First-principles data

Crystal	System	Method	Remark	Result
stannic oxide	neutral O vacancy defect, rutile, q = 0	DFT-HSE06	this method missed its lab check	formation energy with the chemical potential set to half the energy of a free O2 molecule 4.37 eV
amorphous GeO2	F on O's site, mean over sites, Fermi level at the valence band's top, against F2 molecules and O2 molecules	DFT-HSE06	this method failed its lab check; a learned potential made the glass	formation energy in charge state +1 -3.15 eV; formation energy in charge state 0 0.80 eV; formation energy in charge state -1 4.46 eV